With GGA-PBE, we obtain for ReO3-type WO₃ a volume of the conventional unit cell (4 atoms) of 56.01 Å³. Calculations on La₂Si₂O₇ in #1 with r²SCAN yield a volume of the conventional unit cell (22 atoms) of 294.6 Å³. Calculations on hafnium zirconium oxide (HfZrO₄) in #2 with r²SCAN yield a volume of the conventional unit cell (12 atoms) of 139.7 Å³. With HSE, we obtain for indium aluminum nitride (InAl₃N₄) in #160 a volume of the conventional unit cell (hexagonal axes) of 278.1 Å³, a number of atoms in the cell of 24 and a volume per atom of 11.59 Å³. Calculations on BaTh₂Se₄S₂ in #71 with r2SCAN+rVV10 yield a volume of the conventional unit cell (Z = 2) of 494.3 Å³. With r²SCAN, we obtain for D022 HfAl3 in I4/mmm a volume of the conventional unit cell (8 atoms) of 136.2 Å³. Calculations on barium lead titanium oxide (Ba₂PbTiO₆) in #225 with WC yield a volume of the conventional unit cell (Z = 4) of 560.9 Å³. With r²SCAN, we obtain for Sr7Al12HfO24Se2 in Cm a volume of the conventional unit cell of 1594 Å³ and a number of formula units Z of 2. With r²SCAN, we obtain for intermetallic VCuAu₂ in #119 (remark: not the ground state) a volume of the conventional unit cell (Z = 2) of 123.6 Å³. Calculations on intermetallic Ta₂MoCo in #123 with MACE-MPA-0 (machine-learned potential) yield a volume of the conventional unit cell (Z = 1) of 62.20 Å³ and a volume per atom of 15.55 Å³. Calculations on intermetallic MoRh₉ in #187 with GFN1-xTB (tight binding) yield a volume of the conventional unit cell of 148.8 Å³ and a number of atoms in the cell of 10. With r2SCAN+rVV10, we obtain for Rb₂SnI₂Cl₂ in #139 a volume of the conventional unit cell (Z = 2) of 548.2 Å³ and a volume per atom of 39.16 Å³.